Computed values

Formula; Space group; Case; experimental value; Theory; Result
La₃Ni₄Sn₂; C2/m, no. 12; -; -; DFT (r2SCAN); Fermi-level density of states 0.58 per eV per atom
ordered Sr₀.₅Ca₀.₅AlSiN₃; P1, no. 1; conduction electrons; -; r2SCAN + SOC; "absolute Seebeck coefficient S(T = 600 K) at doping level N = 1e+18 cm⁻³ -687 μV/K; absolute Seebeck coefficient S(T = 600 K) at doping level N = 1e+19 cm⁻³ -488 μV/K; absolute Seebeck coefficient S(T = 600 K) at doping level N = 1e+20 cm⁻³ -292 μV/K; absolute Seebeck coefficient S(T = 600 K) at doping level N = 1e+21 cm⁻³ -118 μV/K"
La₂Co₂Ge₂C; C2/m, no. 12; double counting: fixed, kelvin: 600; -; r2SCAN+DMFT at 600 K with a fixed double counting, paramagnetic; "DMFT-calculated electronic gap of the paramagnet 0.0 eV; mass enhancement m*/m from DFT+DMFT 1.19"
scheelite-type yttrium arsenate; -; -; YAsO4 (chernovite, I41/amd): density 4.87 g/cm³; DFT (r2SCAN); "density ρ 5.41 g/cm³; energy relative to competing phases 7 meV/atom; atomization energy per atom 5.67 eV atom⁻¹"